Br9 Rb3 Sb2 [P2_1/c, monoclinic] by r²SCAN+rVV10 -> enthalpy of formation -1.29 eV atom⁻¹